{"formula": "La3Mn4Sn4", "sg": "Immm", "case": "neutral vacancy on the La sublattice (V_La), site 4j at 0.5 0 0.37, La-rich", "xc": "DFT (r2SCAN)", "formation enthalpy [eV]": 3.00}
{"formula": "Sc2AuAl3", "sg": "R-3m", "case": "neutral Au on the Sc site (Au_Sc), 24-atom cell, from the pure elements", "xc": "r2SCAN+SOC", "remark": "doubtful: it includes the strain energy of another functional's geometry", "formation enthalpy [eV]": 1.31}
{"formula": "Zr6ON", "sg": "R32", "case": "neutral Zr vacancy, site 9d at 0.34 0 0, Zr-rich", "xc": "DFT (r2SCAN)", "formation enthalpy [eV]": 2.94}
{"formula": "NaCa2Mn2(AsO4)3", "sg": "I4_1/acd", "case": "neutral vacancy on the O sublattice (V_O), O-rich", "xc": "r2SCAN+U", "formation enthalpy [eV]": 2.91}
{"formula": "Ba4Lu6O13", "sg": "Iba2", "case": "neutral vacancy on the O sublattice (V_O), O-rich", "xc": "DFT (r2SCAN)", "formation enthalpy [eV]": 6.17}
{"formula": "Ag3SbSe3", "sg": "R-3", "case": "neutral Se on the Sb site (Se_Sb), 28-atom cell, from the pure elements", "xc": "DFT-PBEsol", "formation enthalpy [eV]": 1.54}
{"formula": "Ba3AlSn2O9", "sg": "P-3m1", "case": "neutral vacancy on the Sn sublattice (V_Sn), 30-atom cell, from the pure elements", "xc": "hybrid DFT (HSE06)", "remark": "doubtful: it includes the strain energy of another functional's geometry", "formation enthalpy [eV]": 13.01}
{"formula": "Cr3Ge", "sg": "Pm-3n", "case": "neutral Ge vacancy, Ge-rich", "xc": "DFT (r2SCAN)", "remark": "ends as Cr on Ge's site beside a vacancy of Cr", "formation enthalpy [eV]": 2.13}
{"formula": "Rh2InSi", "sg": "P4/mmm", "case": "neutral Si on the In site (Si_In), 32-atom cell, from the pure elements", "xc": "DFT-PBEsol", "formation enthalpy [eV]": 0.67}
{"formula": "Sc5Ge3", "sg": "P6_3/mcm", "case": "neutral vacancy on the Sc sublattice (V_Sc), site 4d at 1/3 2/3 0, Sc-rich", "xc": "DFT (r2SCAN)", "formation enthalpy [eV]": 2.31}
{"formula": "MgCd2HgS4", "sg": "Pm", "case": "neutral Hg self-interstitial (Hg_i), 32-atom cell, from the pure elements", "xc": "MS1", "remark": "doubtful: it includes the strain energy of another functional's geometry", "formation enthalpy [eV]": 2.36}
{"formula": "Hf2CuSi4", "sg": "Cmcm", "case": "neutral Cu vacancy, Cu-rich", "xc": "DFT (r2SCAN)", "formation enthalpy [eV]": 1.33}
{"formula": "LaCuO3", "sg": "P21/c", "case": "neutral Cu vacancy, 40-atom cell, from the pure elements", "xc": "DFT (r2SCAN)", "formation enthalpy [eV]": 4.82}
{"formula": "ScAsS", "sg": "P4/nmm", "case": "neutral vacancy on the Sc sublattice (V_Sc), 48-atom cell, from the pure elements", "xc": "SevenNet-0 (machine-learned potential)", "formation enthalpy [eV]": 4.34}
{"formula": "Mo2CoNi", "sg": "I4/mmm", "case": "neutral Co on the Mo site (Co_Mo), 32-atom cell, from the pure elements", "xc": "vdW-DF-cx", "remark": "doubtful: it includes the strain energy of another functional's geometry", "formation enthalpy [eV]": 0.56}
{"formula": "Sr4IrO6", "sg": "R-3c", "case": "neutral vacancy on the O sublattice (V_O), O-rich", "xc": "DFT (r2SCAN)", "formation enthalpy [eV]": 4.21}